Computed values

Task: estimate the r²SCAN+rVV10 result for Li3SbSe4 (Pna21).
Answer: density ρ 3.86 g/cc, formation energy with respect to competing phases 38 meV/atom and cohesive energy per atom 3.16 eV atom⁻¹

Q: What does HSE06 + spin-orbit coupling give for electrons in the conduction band of barium yttrium copper telluride BaYCuTe3 (Cmcm)?
A: The maximum power factor divided by relaxation time at 300 K is 3.3 ×10¹⁰ W/(m K² s), the maximum power factor divided by relaxation time at 600 K is 9.1 ×10¹⁰ W/(m K² s) and the maximum power factor divided by relaxation time at 900 K is 16 ×10¹⁰ W/(m K² s).

Task: estimate the r²SCAN result for the barium platinum phosphide Ba8PtP2 (C2/m).
Answer: ρλ along the worst axis 173 ×10⁻¹⁶ Ω m² and transport spin polarisation 82 %

Q: What does r²SCAN+rVV10 with HSE06 band edges give for P63/m Si3N4(10-10) on Pnnm RuP2(010)?
A: The valence band offset (Si3N4 relative to RuP2) is -1.99 eV and the conduction band offset (Si3N4 relative to RuP2) is 2.75 eV.

Q: What does r²SCAN with HSE06 band edges give for a phosphorus-on-gallium antisite defect (P_Ga) in CuPt-type In0.5Ga0.5P?
A: The ZPL energy for hole capture by the 0 charge state is 0.85 eV, the structural relaxation energy after a defect of charge 0 captures a hole is 0.19 eV, the avg. phonon energy (h⁺ capture at q = 0) is 30 meV, the Huang–Rhys factor S (lower bound, hole capture, q = 0) is 6.2, the classical activation barrier to radiationless hole capture at a centre of charge 0 is 0.59 eV and the luminescence band maximum for radiative capture of a hole by the defect with charge 0 is 0.66 eV.

Q: What does r²SCAN+U give for Pu7PBr12 (R-3)?
A: The P magnetic moment is -0.15 μ_B.

Task: estimate the r²SCAN result for the Ti-Cu-Zn compound Ti4Cu3Zn2 (C2/m).
Answer: mean Bader basin volume V_Bader of Ti 11.7 Å^3, mean Bader basin volume V_Bader of Cu 16.4 Å^3 and mean Bader basin volume V_Bader of Zn 16.8 Å^3

Task: estimate the r²SCAN result for Y5Mg13Cu5 (Cmcm).
Answer: elastic tensor component C44 29.5 GPa, elastic tensor component C55 47.7 GPa and elastic tensor component C66 51.0 GPa

Task: estimate the r²SCAN result for the scandium nickel phosphide Sc12Ni6P (Im-3).
Answer: plasma frequency ω_p 1.68 eV, RMS Fermi velocity 1.55 ×10⁵ m/s and resistivity–mean free path product (ρλ) 32.2 ×10⁻¹⁶ Ω m²

Task: estimate the CAM-B3LYP result for the magnesium cadmium zinc sulfide MgCdZn2S4 (I-42m).
Answer: bulk modulus 69 GPa

Q: What does r²SCAN+rVV10 give for cohenite (Fe3C)?
A: The E_f is 0.1 eV atom⁻¹.
In experiments on it, the formation enthalpy is 21 kJ/mol, or 0.0544 eV/atom (cementite).

Task: estimate the r²SCAN result for the Sc-Au compound Sc3Au4 (I4/mmm).
Answer: bulk modulus 109 GPa

Q: What does r²SCAN and r²SCAN+rVV10 give for the yttrium gold sulfide YAuS2 (P63/mmc) (remark: has imaginary modes)?
A: The wavenumber of the highest-lying longitudinal polar phonon is 400 1/cm.

Q: What does r²SCAN give for the (411) face of ordered Mg2.5Zn0.5Ga (I4/mcm)?
A: The γ_surf is 0.7 J/m².

Q: What does r²SCAN+U give for braunite Mn7SiO12 (at 300 K)?
A: The force from third-order IFCs as % of that from second-order IFCs at classical thermal displacements is 14, the four-phonon percentage of the total scattering rate of heat-carrying phonons is 14 and the wave-like tunneling share of κ_L in percent is 31.

Q: What does r²SCAN+rVV10 give for a tetragonal TaMoN(001)/cubic TiN(100) stack?
A: The W_sep is 3.33 J/m², the shortest nearest-neighbor distance across the interface is 2.13 Å and the work function difference (TaMoN minus TiN) is -0.15 eV.

Task: estimate the SCAN result for the barium mercury germanide Ba2HgGe (Fm-3m) (on the lattice of Sr2HgGe).
Answer: calculated E_g 0.0 eV

Q: What does r²SCAN give for the carbon-chlorine pair (C_Al–Cl_O) in sapphire (Al2O3) (remark: C_Al–Cl_O(-2) can rearrange into a lower defect; C_Al–Cl_O(-2) has rearranged away from the named sites; C_Al–Cl_O(-3) has rearranged away from the named sites; C_Al–Cl_O can rearrange into a lower defect)?
A: The trap level E_t − E_v (-2/-3) is 5.52 eV.

Task: estimate the r²SCAN result for the Pt-Cu-Au compound Pt5Cu6Au (Cmmm).
Answer: N_5d(E_F) of Pt in states/(eV·Pt atom) 0.55, N_3d(E_F) of Cu in states/(eV·Cu atom) 0.26 and N_5d(E_F) of Au in states/(eV·Au atom) 0.13

Task: estimate the r²SCAN result for the Mg-Pd-Cu-Ga compound MgPd2CuGa2 (P-3m1).
Answer: V_zz at the Mg nucleus -0.11 ×10²¹ V/m², EFG asymmetry parameter η at the Mg site 0.00, Mg quadrupolar coupling magnitude 0.506 MHz, highest NQR transition frequency for Mg 0.152 MHz, V_zz at the Pd nucleus 1.32 ×10²¹ V/m² and EFG asymmetry parameter η at the Pd site 0.00

Q: What does r²SCAN + spin-orbit coupling give for Cr4SbSe8 (R-3m)?
A: The magnetocrystalline anisotropy energy per unit volume is -2.27 MJ/m³, the magneto-crystalline anisotropy energy E_MCA is -1.1 meV per magnetic atom and the spin part of the magnetisation is 0.43 T.

Task: estimate the HSE result for cubic perovskite CsMnCl3.
Answer: highest Mn on-site moment magnitude within atom-centered spheres 4.49 μ_B

Task: estimate the HSE result for Fe3(O2)4(PO4)2 (C2/m).
Answer: highest Fe on-site moment magnitude within atom-centered spheres 3.94 μ_B and highest O on-site moment magnitude within atom-centered spheres 0.41 μ_B

Q: What does r²SCAN give for MgTiAuIn (P4mm)?
A: The 3d orbital population per Ti atom (occupied states) is 2.9, the Ti 3d-band center vs. E_F (occupied states) is -1.66 eV, the 5d orbital population per Au atom (occupied states) is 9.7, the Au 5d-band center vs. E_F (occupied states) is -5.35 eV, the 5s orbital population per In atom (occupied states) is 1.3 and the In 5s-band center vs. E_F (occupied states) is -5.98 eV.